DFT results

Crystal; Symmetry; Functional; Remark; Result
orthorhombic PtAg₂Hg₂Cu₃; Pmmm; SevenNet-0 (machine-learned potential); -; unit cell volume (Z = 1) 131.7 Å³
NiAl; P3m1; DFT-PBEsol; -; volume of the conventional unit cell (Z = 3) 74.80 Å³
monoclinic ScNb₃O₉; P2₁/m; DFT-HSE06; -; "volume of the unit cell 339.0 Å³; number of formula units Z 2; volume per atom 13.04 Å³"
tetragonal ScNbO₄; I4̄m2; SevenNet-l3i5 (machine-learned potential); -; unit cell volume (12 atoms) 164.0 Å³
cubic HgZn₃S₄; P4̄3m; DFT-r2SCAN; -; "unit cell volume 168.2 Å³; number of formula units Z 1"
La3Au3AsP2H3; R3; DFT-r2SCAN; -; "cell volume V (hexagonal axes) 652.6 Å³; number of formula units Z 3"
orthorhombic Mg₂MnAl₃; Ama2; DFT-r2SCAN; -; "unit cell volume 413.5 Å³; number of formula units Z 4; volume per atom 17.23 Å³"
monoclinic Y₂OI₂; C2/m; rev-vdW-DF2; -; cell volume (20 atoms) 575.5 Å³
hexagonal La₂NiPdP₂; P6̄m2; DFT-r2SCAN; -; "unit cell volume (6 atoms) 121.3 Å³; volume per atom 20.22 Å³"
tetragonal RuPd₄Al₅; P4/mmm; DFT-r2SCAN; -; unit cell volume (10 atoms) 139.9 Å³
orthorhombic Hf₄Nb₄ZnIn; Cmmm; optB86b-vdW; -; "volume of the unit cell 388.4 Å³; number of formula units Z 2"
gamma′-Cu₃Al; -; DFT-r2SCAN; -; conventional cell volume (Z = 2) 96.47 Å³
cotunnite-type BaH₂; -; optB88-vdW; -; conventional cell volume (Z = 4) 221.8 Å³
HgZn2S2Se; P3m1; DFT (LDA); -; "unit cell volume (Z = 1) 127.9 Å³; volume per atom 21.32 Å³"
RuB2; Pmmn; DFT-r2SCAN; -; "cell volume V 53.78 Å³; number of formula units Z 2"
tetragonal NiMn₂O₆; P4₂/mnm; r2SCAN+U; -; conventional cell volume (Z = 2) 162.4 Å³
Heusler HfRu₂Sn; Fm3̄m; DFT-PBEsol; -; cell volume V (Z = 4) 257.9 Å³
Y2PdInPb4; P4/mmm; DFT-PBE; -; volume of the unit cell (8 atoms) 208.5 Å³
rhombohedral Sr₂SbBr; R3̄m; PET-OMAD-S (machine-learned potential); -; unit-cell volume (hexagonal axes, Z = 3) 423.7 Å³
trigonal ZnSnN₂; P3m1; DFT-r2SCAN; -; "unit cell volume (4 atoms) 48.80 Å³; volume per atom 12.20 Å³"
rhombohedral K₃Ag₃Bi₂; R3̄m; r2SCAN+rVV10; -; "unit cell volume (hexagonal axes) 744.2 Å³; number of formula units Z 3"
monoclinic Mo₂CoS₄; C2/m; DFT-PBE; -; "volume of the unit cell 213.0 Å³; number of atoms in the cell 14"
tetragonal Co₂NbIn; P4/mmm; DFT-r2SCAN; -; conventional cell volume (Z = 1) 60.12 Å³
Hg3TeS2; C2; DFT-PBEsol; -; conventional cell volume (24 atoms) 621.5 Å³
rhombohedral Ga₄ZrO₈; R3̄m; DFT-r2SCAN; -; unit cell volume (hexagonal axes, 39 atoms) 432.9 Å³
orthorhombic AgHgTeI; Pmma; PET-OMAD-S (machine-learned potential); -; cell volume V (Z = 4) 542.2 Å³
Ga2AlAsSe2S; Cm; DFT-HSE06; -; "cell volume 340.1 Å³; number of formula units Z 2; volume per atom 24.30 Å³"
tetragonal Zr₂MnRu; P4/mmm; DFT-r2SCAN; -; "unit cell volume 70.40 Å³; number of atoms in the cell 4"
In6AlGaTe7S; Cm; DFT-PBE; doubtful; "unit cell volume 1007 Å³; number of formula units Z 2; volume per atom 31.48 Å³"
tetragonal perovskite BaTiO₃; -; DFT-HSE06; -; "unit-cell volume (5 atoms) 64.42 Å³; volume per atom 12.88 Å³"
orthorhombic RuMnPtNi; Pmmm; DFT-PBE; -; unit cell volume (Z = 1) 53.00 Å³
tetragonal Y₆Sc₂Mg; P4₂/mnm; DFT-r2SCAN; -; "unit-cell volume 548.1 Å³; number of formula units Z 2"